DFT results

crystal	space group	system	theory	remark	result
Sr3C14O3	P21	-	r²SCAN+rVV10	-	barrier height for layer gliding 0.03 meV/Å^2; sliding energy barrier (higher value if there are two interlayer gaps) 0.03 meV/Å^2
MgPd4In	Cmmm	-	r2SCAN	-	absorptive part ε_2 of the interband dielectric function averaged from 800 to 2500 nm 20
Li3PtSc3O8	R-3m	-	r2SCAN	-	atomisation energy per atom including spin-orbit effects 5.67 eV atom⁻¹
Bi2MgO6 (100) covered by β-W (100)	-	-	r²SCAN+rVV10 with HSE06 band edges	this method failed a lab check: a barrier's change between two metals on one substrate	Φ_Bn -1.32 eV; Φ_Bp 2.38 eV
K2CdI2F2	I4/mmm	-	r²SCAN+rVV10	-	m_h* (ab plane) 1.6 m_0; m_h* along c 13 m_0
NiIrTeO6	P-31c	-	r²SCAN+U	-	net magnetic moment μ 0.11 μB per atom
Cs2Hg2UBr6	C2/m	-	r²SCAN+rVV10	-	electron density-of-states effective mass 14 m_0; N_c at 300 K 1.4e+21 cm⁻³; separation between the lowest conduction band and the next one of the same spin 0.00 eV; energy separation to the opposite-spin conduction band minimum 0.85 eV; effective mass of holes 33 m_0; m_dh* 9.6 m_0
Cs4CuAgAs2	C2/m	-	WC	-	calculated E_g 0.91 eV
ZrTiGa	P4/nmm	-	r2SCAN	-	E_f -0.54 eV atom⁻¹
Ho5Re2O12	C2/m	-	r2SCAN	-	non-4f contribution to the total magnetic moment 1 μB per formula unit; non-4f contribution to the magnetisation 0.048 T
BaCuSeF	P4/nmm	Ba vacancy (V_Ba), in the growth that favours it most	r²SCAN with HSE06 band edges	further charges may be stable	formation energy ΔE_f with the Fermi level at the center of the bandgap -0.28 eV
ordered GeS0.75Se0.25	I4/mmm	-	r2SCAN	-	average volume per atom 20.3 Å³/atom
ordered ZrSn0.5Si0.5Te	P-4m2	-	r2SCAN	-	bulk modulus K 91 GPa
YNi2Zn	Pmma	+1.2% shear strain between [100] and [001]	PET-OMat-S (machine-learned potential)	-	total energy per atom referenced to zero strain 0.122 meV/atom; σ_shear 0.221 GPa
CsGeSb	P3m1	-	HSE06	-	calculated E_g 0.33 eV
Y3PdPt2In3	P-62m	-	r2SCAN	-	superconducting transition temperature for μ* = 0.10 3.9 K; superconducting transition temperature for μ* = 0.16 1.9 K